{"compound": "rhombohedral PdCl₃", "space_group": "#167", "method": "r2SCAN+rVV10", "unit cell volume (hexagonal axes, 24 atoms) [Å³]": 501.4}
{"compound": "Pb4SnS2Se3", "space_group": "R-3m", "method": "GGA-PBE", "unit-cell volume (hexagonal axes) [Å³]": 850.4, "number of formula units Z": 3, "volume per atom [Å³]": 28.35}
{"compound": "tetragonal ordered HfTaTe₀.₂₅Se₀.₇₅", "space_group": "#107", "method": "HSE06+D3(BJ)", "cell volume V (24 atoms) [Å³]": 462.3, "volume per atom [Å³]": 19.26}
{"compound": "triclinic AuBiW₂O₈", "space_group": "#2", "method": "PET-MAD-S 1.6+D3(BJ) (machine-learned potential)", "cell volume V [Å³]": 164.4, "number of atoms in the cell": 12}
{"compound": "tetragonal SrPt₃P", "space_group": "#99", "method": "OFR2", "unit cell volume [Å³]": 90.53, "number of atoms in the cell": 5, "volume per atom [Å³]": 18.11}
{"compound": "orthorhombic SrCu₁₀O₆", "space_group": "#21", "method": "r2SCAN+U", "conventional cell volume (Z = 2) [Å³]": 479.7}
{"compound": "YNp3Sb4", "space_group": "Pm-3m", "method": "HSE", "cell volume [Å³]": 252.9, "number of atoms in the cell": 8}
{"compound": "cubic TaCu₃", "space_group": "#225", "method": "r2SCAN+SOC", "unit cell volume [Å³]": 208.1, "number of atoms in the cell": 16}